Sr2Ca7Mg2 [C2/m]
functional: r²SCAN
electronic DOS at the Fermi energy: 1.10 per eV per atom

La4HfN5 [I4]
functional: r²SCAN
electronic DOS at the Fermi energy: 0.21 per eV per atom

Ca4Pt2AgAu [R-3m]
functional: r²SCAN
electronic DOS at the Fermi energy: 0.50 per eV per atom

Ca3Rh4Ge4 [I-43m]
functional: r²SCAN
electronic DOS at the Fermi energy: 0.38 per eV per atom

Ta3Ni4 [I4/mmm]
functional: r²SCAN
electronic DOS at the Fermi energy: 0.47 per eV per atom

Y3ZrSb4 [Cmmm]
functional: r2SCAN+rVV10
electronic DOS at the Fermi energy: 0.28 per eV per atom

Sc2Cu3Al [P63/mmc]
functional: r²SCAN
electronic DOS at the Fermi energy: 0.60 per eV per atom

Sr2Au5Ge3 [Ibam]
functional: r²SCAN
electronic DOS at the Fermi energy: 0.34 per eV per atom

SrRhBi2 [Cmcm]
functional: r2SCAN+rVV10
electronic DOS at the Fermi energy: 0.39 per eV per atom

CoAlSi [P21/m]
functional: r²SCAN
electronic DOS at the Fermi energy: 0.49 per eV per atom